Computed values

## C12H11NO3 (space group Pc, #7)
r2SCAN+rVV10 results
number of electrons in occupied 2p states per N atom: 3.5
DOS-weighted average of E − E_VBM over occupied N 2p states: -6.33 eV

## CsK2AgO2 (space group I4/mmm, #139)
WC results
theoretical E_g^dir: 1.747 eV

## KBiSnCl6 (space group P42nm, #102)
r2SCAN+rVV10 results
energy above the hull (EAH): 65 meV per atom
atomization energy per atom: 3.08 eV per atom
calculated density: 3.31 g/cm^3
E_form (SOC): -1.378 eV per atom

## Ti5IrPd4 (space group P4/mmm, #123)
r²SCAN results
Drude plasma energy ħΩ_p: 4.16 eV
root-mean-square Fermi velocity: 3.47 ×10⁵ m/s
electrical resistivity times electron MFP: 10.3 ×10⁻¹⁶ Ω m²
lowest free-carrier plasma energy: 3.10 eV
ħω_p (max): 4.60 eV
resistivity × MFP along the best axis: 8.65 ×10⁻¹⁶ Ω m²